{"formula": "hexagonal CsRbNaAs", "sg": "P6₃mc", "xc": "LDA", "remark": "doubtful: it includes the strain energy of another functional's geometry", "Rb₂NaAs–Cs₂NaAs mixing energy (P63/mmc endmembers as reference) [meV atom⁻¹]": 1.094}